Compound; Symmetry; Method; Net moment [μB/formula unit]
Mo7TiN12; Cm; PBEsol; 0.00
Ca2Ge2O6(O2); P-1; r2SCAN; 0.33